DFT results

Ti<sub>3</sub>Te<sub>2</sub>Se<sub>2</sub> (C2/m) / DFT (r2SCAN) / calculated band-gap energy (incl. SOC): 0.00 eV
Hf4AlGe (P4/mcc) / DFT (r2SCAN) / calculated band-gap energy (incl. SOC): 0.00 eV
Hf<sub>3</sub>Rh<sub>2</sub>Au<sub>3</sub> (P-62m) / DFT (r2SCAN) / calculated band-gap energy (incl. SOC): 0.00 eV
La<sub>2</sub>ScPd<sub>4</sub>Sb<sub>3</sub> (P-4m2) / DFT (r2SCAN) / calculated band-gap energy (incl. SOC): 0.00 eV
GdZnTl (P6<sub>3</sub>/mmc) / DFT (r2SCAN) / calculated band-gap energy (incl. SOC): 0.00 eV
Ba<sub>2</sub>Au<sub>4</sub>BiSb<sub>3</sub> (P-4m2) / r²SCAN+rVV10 / calculated band-gap energy (incl. SOC): 0.00 eV
U<sub>3</sub>TiGe<sub>5</sub> (P6<sub>3</sub>/mcm) / DFT (r2SCAN) / calculated band-gap energy (incl. SOC): 0.00 eV
ZrInBi2 (P4/mmm) / r²SCAN+rVV10 / calculated band-gap energy (incl. SOC): 0.00 eV
PtAlRhO<sub>6</sub> (P-31c) / DFT (r2SCAN) / calculated band-gap energy (incl. SOC): 0.00 eV
Ca<sub>3</sub>Au<sub>2</sub>Bi (P-3m1) / hybrid DFT (HSE06) / calculated band-gap energy (incl. SOC): 0.00 eV
ordered Y<sub>3</sub>GeTe<sub>1.5</sub>Se<sub>0.5</sub> (C2/m) / hybrid DFT (HSE06) / calculated band-gap energy (incl. SOC): 0.00 eV
PdPt2Sn4 (C2/m) / DFT (r2SCAN) / calculated band-gap energy (incl. SOC): 0.00 eV
SnGeTe<sub>3</sub> (P-31m) / hybrid DFT (HSE06) / calculated band-gap energy (incl. SOC): 0.00 eV
Na<sub>4</sub>Pa<sub>3</sub>TaN<sub>8</sub> (R-3m) / hybrid DFT (HSE06) / calculated band-gap energy (incl. SOC): 2.34 eV
Sc<sub>2</sub>Ir<sub>3</sub>In (P-3m1) / DFT (r2SCAN) / calculated band-gap energy (incl. SOC): 0.00 eV
Am<sub>3</sub>O<sub>3</sub>S (R-3) / DFT (r2SCAN) / calculated band-gap energy (incl. SOC): 0.00 eV
Y2NiPt3Ga2 (P3m1) / DFT (r2SCAN) / calculated band-gap energy (incl. SOC): 0.00 eV
BeTe<sub>0.969</sub>S<sub>0.031</sub> (F-43m), random alloy / hybrid DFT (HSE06) / calculated band-gap energy (incl. SOC): 2.41 eV / calculated band-gap bowing: 1.70 eV
Sn<sub>4</sub>Te<sub>5</sub> (P-3m1) / hybrid DFT (HSE06) / calculated band-gap energy (incl. SOC): 0.00 eV
Hf<sub>2</sub>Pd (Fd-3m) / DFT (r2SCAN) / calculated band-gap energy (incl. SOC): 0.00 eV
Zr4Te5Se (C2/m) / hybrid DFT (HSE06) / calculated band-gap energy (incl. SOC): 0.00 eV
Ba<sub>2</sub>Ag<sub>3</sub>ZnSb<sub>4</sub> (P-4m2) / r²SCAN+rVV10 / calculated band-gap energy (incl. SOC): 0.00 eV
Sr3CuTe2O9 (P-3m1) / DFT (r2SCAN) / calculated band-gap energy (incl. SOC): 0.00 eV
Mg<sub>0.244</sub>Zn<sub>0.756</sub>Te (F-43m), random alloy / hybrid DFT (HSE06) / calculated band-gap energy (incl. SOC): 2.21 eV / calculated band-gap bowing: 0.49 eV